At the r2SCAN with HSE06 band edges level, a zinc interstitial in Zn2CaAs2 (space group P-3m1, trigonal) (remark: further charges may be stable) shows a (+1/+2) charge transition level above the VBM of 0.20 eV, a (+1/+2) charge transition level below the CBM of 1.09 eV, a (0/+1) charge transition level above the VBM of 0.52 eV and a (0/+1) charge transition level below the CBM of 0.77 eV.
At the r²SCAN level, Ga2YGe (space group P4/mmm, tetragonal) shows a number of electrons in occupied 4s states per Ge atom of 1.4, an EF-referenced center of mass of the occupied Ge 4s partial DOS of -8.24 eV, a number of electrons in occupied 4p states per Ge atom of 2.6 and an EF-referenced center of mass of the occupied Ge 4p partial DOS of -3.12 eV.
According to r²SCAN, NbMoHf (space group P3m1, trigonal) has a ΔEf of 0.0 eV atom⁻¹.
According to mBJ, In2SSe2 (space group Imm2, orthorhombic) has a calculated energy gap of 1.8 eV.
At the r2SCAN+U level, VAl2GaO6 (space group R3, rhombohedral) shows a 1D u_rms(Ga) at 298 K of 0.057 Å, a 1D u_rms(Al) at 298 K of 0.058 Å, a 1D u_rms(V) at 298 K of 0.054 Å and a 1D u_rms(O) at 298 K of 0.063 Å.
At the r²SCAN level, the SnGaGd2 (001) surface (space group Amm2, orthorhombic) shows a γ_surf of 0.8 J/m2.
According to r2SCAN+rVV10 with HSE06 band edges, a tellurium vacancy in ZnCd2Hg2Te5 (space group I-4m2, tetragonal) (2c position, (x, y, z) = (0, 0.5, 0.25)) (remark: further charges may be stable) has a (0/+2) charge transition level above the VBM of 0.33 eV and a (0/+2) charge transition level below the CBM of 0.55 eV.
According to r²SCAN, SrAu2Al2 (space group I4/mmm) has a ΔEf of -0.6 eV atom⁻¹.
At the HSEsol level, AlAsTe3 (space group R3m) shows a ΔEf of -0.2 eV atom⁻¹.
At the r²SCAN level, W3Al on amorphous HfO2 (remark: a learned potential made the glass; this method failed a lab check: effective work function on HfO₂) shows an effective work function of the metal on the dielectric of 3.657 eV.
At the BLYP level, CdAg2GeSe4 (space group I-4, tetragonal) (remark: doubtful: the gap is so narrow that the bands may be crossed or inverted) shows a calculated direct band gap of 0.137 eV.
At the r²SCAN level, CrLi2PoO6 (space group R3, rhombohedral) shows a hole eff. mass (ab plane) of 4.8 m0 and a hole effective mass along [001] of 4.4 m0.
According to mBEEF, bromine-site sulfur (next to 2 In and 4 K) in InK4Br5 (space group I4/m, tetragonal) (1 in every 20 substituted) has a M_tot per cell of 1 Bohr magnetons and a maximum local spin moment of 0.188 Bohr magnetons.
According to r2SCAN+rVV10 shifted to the HSE06 gap, Rb3MnSc3S8 (space group R-3m) has a long-wavelength refractive index of 2.49, an optical dielectric constant of 6.22, a RI at 589 nm of 2.65, a double refraction at long wavelengths of 0.304, a birefringence value (Δn) at λ = 589 nm of 0.398 and an absorption threshold for vertical transitions at α = 1 μm⁻¹ of 1.51 eV.
At the r²SCAN level, AlGa3Sc2 (space group Fmmm, orthorhombic) (remark: metallic, and in good metals electrons carry most of the heat) shows a bulk-to-shear modulus ratio of 1.48, a P-wave velocity VP of 5.77 km s⁻¹, a speed of sound (transverse waves) of 3.44 km s⁻¹, a mean acoustic wave velocity of 3.81 km s⁻¹, a θD of 436 K and a minimal lattice thermal conductivity (k_min) of 1.0 W/m-K.
According to r2SCAN+rVV10 with HSE06 band edges, aluminum on the indium site in Al2InSb3 (space group Cc, monoclinic) (at the chemical potential limit most favorable to the defect) has a defect formation energy at the valence band maximum (q = 0) of 0.06 eV.